DFT results

formula, symmetry, case, method, remark, result
monoclinic Mg5S3Se2, "Cm, monoclinic", -, AK13, -, computed band-gap energy 5.56 eV
monoclinic C16H11BrO, "Pc, monoclinic", -, r²SCAN+rVV10, -, principal EFG component Vzz at the O site -16.0 ×10²¹ V/m²; quadrupole asymmetry parameter for oxygen 0.09; magnitude of the O quadrupole coupling constant 9.88 MHz; highest ν_NQR(O) 2.96 MHz; principal EFG component Vzz at the Br site 71.9 ×10²¹ V/m²; quadrupole asymmetry parameter for bromine 0.10
rhombohedral Pb2TiBiSe6, "R-3, rhombohedral", -3% biaxial strain in the (0001) plane, DFT-PBEsol, -, N(E) within ~0.2 eV of EF 0.434 states/eV per atom; total energy per atom referenced to zero strain 5.904 meV per atom; mean biaxial stress (tension positive) -1.110 GPa
orthorhombic MnBC5O5Cl2, "Fdd2, orthorhombic", -, r²SCAN+U+rVV10 shifted to the HSE06 gap, -, long-wavelength limit of the optical refractive index n∞ 1.80; clamped-ion dielectric permittivity ε(∞) 3.25; refractive index at a wavelength of 589 nm 1.85; birefringence Δn at long wavelengths 0.083; birefringence at a wavelength of 589 nm 0.088; Abbe value 26
ML PtSe2/Rh(100) interface, -, -, r²SCAN+rVV10, -, work per unit area to rigidly separate the interface 2.003 J m-2; sheet-to-surface distance 2.159 angstrom; contact work function 5.208 eV; change in E_vac after adding the 2D layer -0.140 eV
rhombohedral Pd6Cu3Ag2, "R-3m, rhombohedral", -, DFT (r2SCAN), -, plasma frequency 6.00 eV; √⟨v_F²⟩ 6.03 ×10⁵ m/s; ρλ 9.20 ×10⁻¹⁶ Ω m²; lowest free-carrier plasma energy 4.64 eV; maximum Drude plasma frequency 6.58 eV; ρ0λ along the best axis 7.24 ×10⁻¹⁶ Ω m²
NbSbO4, Pc, -, r²SCANh, without LO-TO splitting, highest phonon wavenumber at q = 0 (without LO–TO splitting) 799 cm^-1
rhombohedral Ca2Sn3O8, "R-3m, rhombohedral", -, r²SCAN+rVV10, -, enthalpy of formation -2.39 eV atom⁻¹
Pd3PtAg3, R-3, -, DFT (r2SCAN), -, mean Bader atomic volume of palladium 15.7 Å³; mean Bader atomic volume of platinum 18.1 Å³; mean Bader atomic volume of silver 15.3 Å³
CaIrBi2, P4/nmm, -, r²SCAN+rVV10, -, reflectance at a wavelength of 450 nm 45 %; reflectance at a wavelength of 550 nm 64 %; reflectance at a wavelength of 633 nm 56 %; reflectance at a wavelength of 650 nm 54 %
orthorhombic SnGeO4, "Pbcn, orthorhombic", -, "the study of doping limits (r²SCAN, against HSE06's band edges)", -, "p-type doping limit above the VBM 1.13 eV; upper limit of the Fermi level under n-type doping, measured down from the CBM -1.95 eV"
monoclinic Ni3Rh2B2, "C2/m, monoclinic", -, DFT (r2SCAN), -, rigidity modulus 80.5 GPa; E 218 GPa; negative ratio of transverse to axial strain 0.36; calculated density 9.55 g/cc; bulk modulus B 252 GPa
film of InP(110) on ZnTe(110), -, -, r²SCAN+rVV10 with dielectric-dependent hybrid r²SCAN band edges, -, valence-band offset (InP minus ZnTe) -0.30 eV
tetragonal Ag2Li2TiS4, "I-42m, tetragonal", +2% uniaxial strain along [001], PBE0, -, threshold energy for strong absorption (10 per micrometer) 4.020 eV; reflectance at 589 nm 16.05 %; refractive index at a wavelength of 589 nm 2.337; Im(ñ) at 589 nm 0.000; refractive index at a wavelength of 193 nm 1.329; Im(ñ) at 193 nm 1.192
triclinic MnIn2GaO6, "P1, triclinic", -, r²SCAN+U, -, magnitude of the Ga quadrupole coupling constant 26.1 MHz; highest ν_NQR(Ga) 13.2 MHz
hexagonal ScAuSi, "P-6m2, hexagonal", -, hybrid DFT (HSE06), -, N(E) within ~0.2 eV of EF 0.180 states/eV per atom